{"formula": "AlMnAgF₆", "sg": "P4₂nm", "xc": "PBE+U", "cell volume [Å³]": 242.1, "number of formula units Z": 2}
{"formula": "Zn₂BeCaS₄", "sg": "I4̄2m", "xc": "r2SCAN", "unit cell volume [Å³]": 322.0, "number of formula units Z": 2}
{"formula": "Al₅ZnLu₆", "sg": "Cmmm", "xc": "PET-OMat-S (machine-learned potential)", "conventional cell volume [Å³]": 521.1, "number of formula units Z": 2}
{"formula": "Ir₂AgNi", "sg": "P4/mmm", "xc": "r2SCAN", "conventional cell volume (4 atoms) [Å³]": 56.07, "volume per atom [Å³]": 14.02}
{"formula": "HgCu₂SiSe₄", "sg": "I4̄2m", "xc": "PBEsol", "unit cell volume [Å³]": 352.7, "number of formula units Z": 2}
{"formula": "ZnS", "sg": "P3m1", "xc": "Stillinger-Weber (force field)", "cell volume V [Å³]": 789.9, "number of formula units Z": 20}
{"formula": "α-cristobalite SiO₂", "sg": "P4₁2₁2", "xc": "SevenNet-l3i5 (machine-learned potential)", "unit cell volume (Z = 4) [Å³]": 184.9, "volume per atom [Å³]": 15.41}
{"formula": "FeCuF₅", "sg": "P1̄", "xc": "r2SCAN+U", "unit cell volume [Å³]": 89.88, "number of atoms in the cell": 7, "volume per atom [Å³]": 12.84}
{"formula": "SrGdZn2Ga2", "sg": "P-3m1", "xc": "HISS", "unit cell volume (Z = 1) [Å³]": 137.4}
{"formula": "AcCuOSe", "sg": "P4/nmm", "xc": "MACE-MPA-0 (machine-learned potential)", "unit cell volume [Å³]": 158.8, "number of atoms in the cell": 8}
{"formula": "Fe₄MgBaO₇", "sg": "Cc", "xc": "HSE06", "volume of the unit cell (52 atoms) [Å³]": 662.5}
{"formula": "CsZnSbBr6", "sg": "P312", "xc": "PET-OMat-S (machine-learned potential)", "cell volume V [Å³]": 365.0, "number of formula units Z": 1}
{"formula": "B2 YRh", "sg": "Pm-3m", "xc": "r2SCAN", "unit cell volume (2 atoms) [Å³]": 39.86, "volume per atom [Å³]": 19.93}
{"formula": "OsCa₂LiO₆", "sg": "P2₁/c", "xc": "r2SCAN", "cell volume V [Å³]": 227.4, "number of atoms in the cell": 20}
{"formula": "δ-Pd2Al3", "sg": "P-3m1", "xc": "r2SCAN", "volume of the conventional unit cell [Å³]": 79.47, "number of atoms in the cell": 5}
{"formula": "InPtTi", "sg": "P6₃/mmc", "xc": "LDA", "volume of the unit cell (Z = 2) [Å³]": 99.46}